Task: estimate the vdW-DF-cx result for monoclinic C₂H₆O₆ (space group P2₁/c) (remark: doubtful: it relaxed to a cell whose proportions differ from the given one's by over 8%).
Answer: unit-cell volume 220.4 Å³ and number of formula units Z 2

Q: What does HSE06 give for triclinic In₃GaAl₂AsSb₅ (space group P1)?
A: The cell volume is 368.9 Å³ and the number of formula units Z is 1.

Q: What does HSE06 give for TaV3C4 (space group Pm-3m)?
A: The cell volume is 75.10 Å³ and the number of atoms in the cell is 8.

Q: What does r²SCAN give for Ce2ThO6 (space group Immm)?
A: The unit-cell volume is 248.9 Å³ and the number of formula units Z is 2.

Q: What does r²SCAN give for orthorhombic GaAsO₄ (space group Cmmm)?
A: The volume of the conventional unit cell is 114.4 Å³ and the number of formula units Z is 2.

Task: estimate the r2SCAN+rVV10 result for rhombohedral PbHg₃Ti₄O₁₂ (space group R-3).
Answer: conventional cell volume (hexagonal axes) 1387 Å³ and number of formula units Z 6

Task: estimate the PBE result for In3Ga2AlN6 (space group Cm).
Answer: volume of the unit cell (Z = 2) 327.0 Å³

Task: estimate the r2SCAN+rVV10 result for AgO (space group P42/mmc).
Answer: conventional cell volume 57.24 Å³ and number of formula units Z 2

Q: What does PBE give for MoO3 (space group P4/nmm)?
A: The conventional cell volume (8 atoms) is 117.9 Å³.

Task: estimate the PET-OMat-S (machine-learned potential) result for TiO2 (space group P3121).
Answer: unit cell volume 182.1 Å³, number of atoms in the cell 9 and volume per atom 20.23 Å³

Q: What does r²SCAN give for tetragonal HfZr₃P₂ (space group I4mm)?
A: The unit-cell volume (12 atoms) is 219.3 Å³.

Q: What does r²SCAN give for orthorhombic Mn₅Ni (space group Amm2)?
A: The unit cell volume (12 atoms) is 124.5 Å³ and the volume per atom is 10.38 Å³.

Task: estimate the r²SCAN result for rhombohedral Al₂AsP (space group R-3m).
Answer: unit cell volume (hexagonal axes) 205.4 Å³, number of atoms in the cell 12 and volume per atom 17.12 Å³

Task: estimate the PET-OMat-S (machine-learned potential) result for tetragonal ZnP₄ (space group P4₁2₁2).
Answer: volume of the conventional unit cell 371.5 Å³, number of formula units Z 4 and volume per atom 18.57 Å³

Task: estimate the MACE-MPA-0 (machine-learned potential) result for Sr2Cu2ZnO2S2 (space group I4/mmm).
Answer: volume of the unit cell (Z = 2) 294.4 Å³

Task: estimate the MS1 result for rhombohedral CsYIn₂Cl₆ (space group R3).
Answer: unit cell volume (hexagonal axes, 30 atoms) 1126 Å³ and volume per atom 37.52 Å³

Q: What does PBEsol give for InB4N5 (space group R3m)?
A: The volume of the unit cell (hexagonal axes) is 225.6 Å³ and the number of formula units Z is 3.

Q: What does PBEsol give for LiAgPbN2 (space group P-4m2)?
A: The cell volume is 73.90 Å³ and the number of atoms in the cell is 5.

Q: What does HISS give for cubic SrGeCl₆ (space group Fm-3m)?
A: The cell volume (32 atoms) is 1096 Å³.

Task: estimate the MACE-MPA-0 (machine-learned potential) result for orthorhombic CuFe (space group Cmmm).
Answer: volume of the conventional unit cell 143.4 Å³ and number of atoms in the cell 12

Task: estimate the PBEsol result for tetragonal Zr₄NbN₅ (space group I4/mmm).
Answer: unit cell volume (Z = 2) 230.4 Å³ and volume per atom 11.52 Å³

Task: estimate the PBEsol result for RaAgSH (space group P4/nmm).
Answer: cell volume V 169.8 Å³ and number of atoms in the cell 8

Q: What does r2SCAN+U give for tetragonal Zn₄MnO₅ (space group I-4)?
A: The unit cell volume is 242.2 Å³ and the number of atoms in the cell is 20.

Q: What does PBEsol give for tetragonal TaZnGe₂ (space group P4/mmm)?
A: The volume of the conventional unit cell is 64.51 Å³, the number of formula units Z is 1 and the volume per atom is 16.13 Å³.